Simulation summary

r²SCAN run on Sc2Co5InB2 (P4/mbm) finished: log moment slope with log volume = 4.32, hydrostatic bulk modulus = 169 GPa
r²SCAN+U run on Ag2FeTeO6 (P2_1/c) finished: log moment slope with log volume = 0.09
r²SCAN run on NiPd4Pt (P2/m) finished: log moment slope with log volume = 0.74, hydrostatic bulk modulus = 191 GPa
r²SCAN run on Ti3PdAl2 (Cmmm) finished: log moment slope with log volume = 1.07, hydrostatic bulk modulus = 129 GPa
r²SCAN run on V2Cr2Al (R-3m) finished: log moment slope with log volume = 3.42, hydrostatic bulk modulus = 97.9 GPa
r²SCAN run on Zr3Ti2Cu3 (Immm) finished: log moment slope with log volume = 2.55, hydrostatic bulk modulus = 118 GPa
r²SCAN+U run on BaYMn2O5 (P4/nmm) finished: log moment slope with log volume = 0.08, hydrostatic bulk modulus = 122 GPa
r²SCAN run on YFe2Co2 (I4/mmm) finished: log moment slope with log volume = 0.56, hydrostatic bulk modulus = 129 GPa
r²SCAN run on RhZr3S6 (R-3) finished: log moment slope with log volume = 5.08, hydrostatic bulk modulus = 73.7 GPa
r²SCAN run on Y2Co2Ag (Cmmm) finished: log moment slope with log volume = 1.09, hydrostatic bulk modulus = 74.6 GPa
r²SCAN run on Sc4FePt (C2/c) finished: log moment slope with log volume = 1.11, hydrostatic bulk modulus = 67.6 GPa
r²SCAN run on Ag3CuF8 (R-3m) finished: log moment slope with log volume = 0.29, hydrostatic bulk modulus = 98.1 GPa
r²SCAN+U run on Y2AlCrO6 (P21/c) finished: log moment slope with log volume = 0.15, hydrostatic bulk modulus = 210 GPa
r²SCAN run on LaCoAl3 (Pnma) finished: log moment slope with log volume = 7.71, hydrostatic bulk modulus = 68.6 GPa
r²SCAN run on Zr2MoCo (P4/mmm) finished: log moment slope with log volume = 2.01, hydrostatic bulk modulus = 140 GPa
r²SCAN run on FeCoNiPt (Pmmm) finished: log moment slope with log volume = 0.51, hydrostatic bulk modulus = 210 GPa
r²SCAN run on Mn2Pd9Te (P4/mmm) finished: log moment slope with log volume = 0.24, hydrostatic bulk modulus = 156 GPa
r²SCAN run on TaV2Sn (P4/mmm) finished: log moment slope with log volume = 2.88, hydrostatic bulk modulus = 126 GPa
r²SCAN run on Hf3FeRh2 (P4/mmm) finished: log moment slope with log volume = 2.37, hydrostatic bulk modulus = 172 GPa
r²SCAN run on Hf2FeP (P21/m) finished: log moment slope with log volume = 1.90, hydrostatic bulk modulus = 155 GPa
r²SCAN run on MoNi4Pd (F-43m) finished: log moment slope with log volume = 4.30, hydrostatic bulk modulus = 241 GPa
r²SCAN run on FeCo2Pt6 (Fmmm) finished: log moment slope with log volume = 0.31, hydrostatic bulk modulus = 233 GPa
r²SCAN run on ZrNb2Co9 (R-3m) finished: log moment slope with log volume = 1.15, hydrostatic bulk modulus = 177 GPa
r²SCAN run on Na2BaCuV2O8 (C2/c) finished: log moment slope with log volume = 0.14, hydrostatic bulk modulus = 72.2 GPa
r²SCAN run on CoNi5Al6 (Cmmm) finished: log moment slope with log volume = 1.25, hydrostatic bulk modulus = 174 GPa
r²SCAN+rVV10 run on TiV2Se4S2 (P3m1) finished: log moment slope with log volume = 0.35, hydrostatic bulk modulus = 30.7 GPa
r²SCAN run on WCrP (Pnma) finished: log moment slope with log volume = 2.43, hydrostatic bulk modulus = 246 GPa
r²SCAN run on NbMnFe (Imma) finished: log moment slope with log volume = 1.93, hydrostatic bulk modulus = 147 GPa
r²SCAN run on VMn4Co10Si5 (R-3m) finished: log moment slope with log volume = 0.28, hydrostatic bulk modulus = 233 GPa
r²SCAN run on Ba2Sr4Ca (C2/m) finished: log moment slope with log volume = 0.14, hydrostatic bulk modulus = 10.2 GPa
r²SCAN run on MnRuRhSb (F-43m) finished: log moment slope with log volume = 0.18, hydrostatic bulk modulus = 199 GPa
r²SCAN+U+rVV10 run on VTeF2 (P2/c) finished: log moment slope with log volume = 0.06, hydrostatic bulk modulus = 24.8 GPa